{"formula": "HfSe4Sn", "sg": "Imma", "xc": "GGA-PBE", "unit cell volume [Å³]": 659.2, "number of formula units Z": 4}
{"formula": "AsSSbSe2", "sg": "C2/m", "xc": "optB88-vdW", "cell volume [Å³]": 498.2, "number of formula units Z": 4}
{"formula": "inverse spinel MgGa2O4", "sg": "Imma", "xc": "MACE-MPA-0+D3(BJ) (machine-learned potential)", "cell volume (Z = 4) [Å³]": 288.2, "volume per atom [Å³]": 10.29}
{"formula": "Cu4O10SSe", "sg": "Cm", "xc": "MACE-MPA-0 (machine-learned potential)", "unit cell volume [Å³]": 414.6, "number of atoms in the cell": 32}
{"formula": "CdAlGaS4", "sg": "I-4", "xc": "GGA-PBEsol", "unit cell volume [Å³]": 310.9, "number of formula units Z": 2, "volume per atom [Å³]": 22.21}
{"formula": "F8Mg2NiZn", "sg": "P-1", "xc": "GGA-PBEsol", "cell volume (12 atoms) [Å³]": 133.8}
{"formula": "CdMg2O4Zn", "sg": "I-42m", "xc": "HSE06", "unit cell volume (16 atoms) [Å³]": 205.4, "volume per atom [Å³]": 12.84}
{"formula": "AsClNbO5Rb", "sg": "P4/nmm", "xc": "r2SCAN+rVV10", "unit cell volume (Z = 2) [Å³]": 339.3}